compound	space group	theory	remark	result
Co2SbAsS2	P21, no. 4	r2SCAN meta-GGA	-	volume of the conventional unit cell 185.8 Å³; number of atoms in the cell 12
GaAl3AsBi3	P3m1, no. 156	DFT-LDA	-	volume of the conventional unit cell 228.8 Å³; number of formula units Z 1
MgTe	F-43m	PET-OMAD-S (machine-learned potential)	-	volume of the conventional unit cell (8 atoms) 266.8 Å³; volume per atom 33.34 Å³
Bi6SeS5Te3	Cm, no. 8	r2SCAN+D3(BJ)	-	volume of the conventional unit cell 873.4 Å³; number of atoms in the cell 30
Ni2Cu3Al3	C2/m, no. 12	DFT-LDA	-	volume of the conventional unit cell (16 atoms) 188.3 Å³; volume per atom 11.77 Å³
Pb3Cd2Se5	C2/m	r2SCAN meta-GGA	-	volume of the conventional unit cell 538.6 Å³; number of formula units Z 2; volume per atom 26.93 Å³
TiNb3Co4Si4	Pm	MACE-MPA-0 (machine-learned potential)	-	volume of the conventional unit cell (Z = 1) 179.3 Å³
In3AlSbAs3	Pm	r2SCAN meta-GGA	-	volume of the conventional unit cell 228.0 Å³; number of formula units Z 1
ordered In0.5Ga1.5S2Te	Cm, no. 8	GGA-PBEsol	-	volume of the conventional unit cell (20 atoms) 533.2 Å³
GaTi4Se8I	R3m, no. 160	r2SCAN+rVV10	-	volume of the conventional unit cell (hexagonal axes) 1347 Å³; number of atoms in the cell 42; volume per atom 32.06 Å³
Sn2PbSi	P3m1	BEEF-vdW	-	volume of the conventional unit cell (Z = 2) 276.9 Å³
Pd5PtGe3	Amm2, no. 38	PET-OMat-S (machine-learned potential)	-	volume of the conventional unit cell 280.0 Å³; number of formula units Z 2; volume per atom 15.56 Å³
LiNbS3	P4mm	GGA-PBEsol	-	volume of the conventional unit cell (Z = 1) 120.5 Å³
ordered Hf0.5Ti0.5PtSe3Te	P1, no. 1	r2SCAN+D3(BJ)	-	volume of the conventional unit cell 292.0 Å³; number of atoms in the cell 12
Ba3Sr4In	P4/mmm, no. 123	r2SCAN meta-GGA	-	volume of the conventional unit cell 432.4 Å³; number of atoms in the cell 8; volume per atom 54.05 Å³
Ir3Co5Si8	Cm, no. 8	GGA-PBE	-	volume of the conventional unit cell 406.7 Å³; number of formula units Z 2
ordered Mg0.25Zn0.75S0.75Te0.25	P3m1, no. 156	MACE-MPA-0 (machine-learned potential)	-	volume of the conventional unit cell (8 atoms) 185.1 Å³
Ti5Mo4Ru	P4/mmm, no. 123	HISS	-	volume of the conventional unit cell (10 atoms) 152.1 Å³
Mn2Pd3	C2/m, no. 12	r2SCAN meta-GGA	-	volume of the conventional unit cell (Z = 2) 148.8 Å³
NiMn2OsO6	P1, no. 1	r2SCAN+U	-	volume of the conventional unit cell 106.3 Å³; number of atoms in the cell 10
Tl2MoO6	I41/a, no. 88	r2SCAN meta-GGA	-	volume of the conventional unit cell 921.6 Å³; number of formula units Z 8
Pt2CdAl	P4/mmm, no. 123	GGA-PBEsol	-	volume of the conventional unit cell (Z = 1) 61.71 Å³
KNaZn2As2	P-3m1	r2SCAN meta-GGA	-	volume of the conventional unit cell (6 atoms) 142.5 Å³; volume per atom 23.75 Å³
NbMoCo3Al3	Pmm2	GGA-PBEsol	-	volume of the conventional unit cell (8 atoms) 105.9 Å³; volume per atom 13.24 Å³
MgS2	Pa-3	r2SCAN meta-GGA	-	volume of the conventional unit cell 226.8 Å³; number of formula units Z 4; volume per atom 18.90 Å³
Mg4CdZnO6	P2/m	SevenNet-0+D3(BJ) (machine-learned potential)	-	volume of the conventional unit cell 121.7 Å³; number of atoms in the cell 12
CSi3	P-4m2, no. 115	GGA-PBE	-	volume of the conventional unit cell 59.11 Å³; number of formula units Z 1
CuNO3	R-3c, no. 167	vdW-DF2	-	volume of the conventional unit cell (hexagonal axes, 30 atoms) 334.4 Å³; volume per atom 11.15 Å³
MoSSe	P3m1	MACE-MPA-0+D3(BJ) (machine-learned potential)	-	volume of the conventional unit cell (12 atoms) 226.6 Å³; volume per atom 18.89 Å³
ordered Cs0.5Rb0.5O	C2/c, no. 15	HSE06 hybrid DFT	-	volume of the conventional unit cell (16 atoms) 393.3 Å³
orthorhombic CaCl2	Pnnm, no. 58	TPSS	doubtful	volume of the conventional unit cell 174.7 Å³; number of formula units Z 2; volume per atom 29.11 Å³
ZrN	Immm, no. 71	GGA-PBE	-	volume of the conventional unit cell 48.54 Å³; number of atoms in the cell 4